r²SCAN+rVV10 with HSE06 band edges predicts that O_{Bi} in half-Heusler BiLaPd (in the growth that favours it most) has an energy of defect formation with the Fermi level at the gap centre of 3.54 eV.
HSE06 + SOC gives GaN/Al0.5625Ga0.4375N on Al0.8125Ga0.1875N(0001) (remark: this method failed a lab check: barrier for holes) a barrier height for holes going from GaN to Al0.5625Ga0.4375N of 0.519 eV.